DFT results

compound & symmetry & functional & remark & result \\
\hline
tetragonal Mn₂Ge & I4/mmm, #139 & r2SCAN & doubtful & volume of the conventional unit cell (Z = 4) 183.4 Å³; volume per atom 15.29 Å³ \\
rhombohedral NiMnTe₃ & R3̄, #148 & r2SCAN & - & volume of the conventional unit cell (hexagonal axes) 714.6 Å³; number of formula units Z 6 \\
TiAl & P-6m2 & EAM (force field) & - & volume of the conventional unit cell 33.16 Å³; number of atoms in the cell 2 \\
LiInSe2 & I41/amd & MACE-MPA-0 (machine-learned potential) & - & volume of the conventional unit cell (Z = 4) 360.4 Å³ \\
tetragonal CdZnSnTe₄ & I4̄, #82 & r2SCAN & - & volume of the conventional unit cell 479.2 Å³; number of formula units Z 2 \\
HgO & I4/m & r2SCAN & - & volume of the conventional unit cell (Z = 8) 316.4 Å³ \\
rhombohedral VSe₂ & R3m, #160 & LDA & - & volume of the conventional unit cell (hexagonal axes) 167.6 Å³; number of formula units Z 3 \\
tetragonal RbLiZn₂O₃ & P4₂/mnm, #136 & r2SCAN & - & volume of the conventional unit cell 363.2 Å³; number of formula units Z 4 \\